DFT results

DFT-PBEsol gives As1 Ga3 In2 Sb4 (R3m, rhombohedral) a volume of the unit cell (hexagonal axes) of 889.8 Å³ and a number of formula units Z of 3.
DFT-r2SCAN gives La2 Mg2 Ru1 (C2/c, monoclinic) a volume of the unit cell of 531.8 Å³ and a number of atoms in the cell of 20.